Q: What does DFT (r2SCAN) give for TaMo2C2 in Pnma?
A: The unit cell volume (40 atoms) is 477.2 Å³.

Task: estimate the DFT (r2SCAN) result for Al₆WMoTi₄ in C2/m.
Answer: unit-cell volume 374.4 Å³, number of formula units Z 2 and volume per atom 15.60 Å³

Task: estimate the DFT (r2SCAN) result for Al₂Ga₃N₂P₃ in Cm.
Answer: cell volume 321.1 Å³, number of formula units Z 2 and volume per atom 16.06 Å³

Q: What does DFT (PBEsol) give for TiK₂O₃ in Immm?
A: The conventional cell volume (Z = 2) is 160.3 Å³ and the volume per atom is 13.36 Å³.

Task: estimate the DFT (PBEsol) result for Rh₈W₃Mo in Cm.
Answer: conventional cell volume 337.2 Å³, number of formula units Z 2 and volume per atom 14.05 Å³

Q: What does DFT (LDA) give for WMoCs₄O₄S₄ in C2 (remark: doubtful: it relaxed to a cell whose proportions differ from the given one's by over 8%)?
A: The unit cell volume is 711.4 Å³ and the number of formula units Z is 2.

Q: What does revPBE give for ZnHo₂BaO₅ in Pnma?
A: The unit cell volume is 514.8 Å³ and the number of atoms in the cell is 36.

Q: What does SevenNet-0 (machine-learned potential) give for Ni₂O₃ in R3̄c?
A: The unit cell volume (hexagonal axes) is 286.3 Å³ and the number of formula units Z is 6.

Q: What does hybrid DFT (HSE06) give for GaAl₃Cr in R3̄m?
A: The conventional cell volume (hexagonal axes, 15 atoms) is 266.1 Å³.

Task: estimate the MACE-MPA-0 (machine-learned potential) result for SnCuNi₂ in Fm3̄m.
Answer: volume of the conventional unit cell (16 atoms) 213.3 Å³

Task: estimate the MACE-MPA-0+D3(BJ) (machine-learned potential) result for Cu₂SrGeS₄ in P3₂21.
Answer: unit cell volume (Z = 3) 486.8 Å³ and volume per atom 20.28 Å³

Task: estimate the DFT (PBE) result for RhHfGe in P6̄2m.
Answer: cell volume V (9 atoms) 149.3 Å³ and volume per atom 16.59 Å³

Q: What does DFT (PBEsol) give for Al₂Sc₄O₉ in P2₁/c?
A: The unit-cell volume is 684.0 Å³ and the number of formula units Z is 4.

Task: estimate the DFT (r2SCAN) result for PbGe₃Si in Imm2.
Answer: conventional cell volume (20 atoms) 509.0 Å³

Task: estimate the DFT (PBE) result for Zr₂HfCN₂ in P3m1.
Answer: unit cell volume 73.79 Å³ and number of atoms in the cell 6

Q: What does PBEsol+D3 give for MgGeP₂ in I4̄2d?
A: The unit-cell volume is 344.6 Å³ and the number of atoms in the cell is 16.

Q: What does DFT (r2SCAN) give for SnHfY in Pnma?
A: The unit cell volume (12 atoms) is 309.7 Å³.

Task: estimate the DFT (PBEsol) result for C6H11I3N2O in P21/c.
Answer: unit cell volume 1297 Å³ and number of formula units Z 4

Q: What does hybrid DFT (HSE06) give for GaTl₂CsF₆ in P1̄?
A: The volume of the unit cell (20 atoms) is 388.4 Å³ and the volume per atom is 19.42 Å³.

Task: estimate the hybrid DFT (HSE06) result for SnIn₅Mg₂Ni₄ in P4̄2m.
Answer: unit-cell volume 232.1 Å³ and number of formula units Z 1

Q: What does DFT (r2SCAN) give for Tc₂CuBa₃O₉ in C2/m?
A: The cell volume is 398.7 Å³ and the number of atoms in the cell is 30.

Q: What does PBE+D3(BJ) give for VZrHf₂Se₈ in P3̄m1?
A: The unit-cell volume is 274.8 Å³ and the number of atoms in the cell is 12.

Task: estimate the rSCAN result for RbSrSb in P4/nmm.
Answer: unit cell volume (6 atoms) 277.3 Å³

Task: estimate the DFT (PBEsol) result for NbRb₂SeCl₅ in I4mm.
Answer: volume of the conventional unit cell 509.6 Å³, number of atoms in the cell 18 and volume per atom 28.31 Å³

Task: estimate the r²SCAN+rVV10 result for VNi₂PO₇ in Cm.
Answer: unit cell volume (Z = 2) 238.7 Å³ and volume per atom 10.85 Å³

Task: estimate the EAM (force field) result for Au₃Ta in Fm3̄m.
Answer: unit-cell volume (Z = 4) 287.9 Å³

Q: What does DFT (PBEsol) give for InLiNa₂Br₄Cl₂ in P1?
A: The unit-cell volume is 278.6 Å³, the number of formula units Z is 1 and the volume per atom is 27.86 Å³.

Task: estimate the DFT (PBEsol) result for ferroelectric NbLiO₃ in R3c.
Answer: unit cell volume (hexagonal axes, 30 atoms) 315.2 Å³

Task: estimate the AM05 result for Ag₂Te₂Se in C2/m.
Answer: cell volume (Z = 2) 254.2 Å³

Q: What does DFT (r2SCAN) give for Hg₂Pt₅Ti in I4/mmm?
A: The conventional cell volume (Z = 2) is 263.2 Å³.

Task: estimate the AM05 result for Ta₄CN in C2/m.
Answer: unit-cell volume 160.3 Å³, number of atoms in the cell 12 and volume per atom 13.36 Å³

Task: estimate the HSE06+D3(BJ) result for SiS in Cmc2₁.
Answer: unit cell volume 170.6 Å³, number of atoms in the cell 8 and volume per atom 21.32 Å³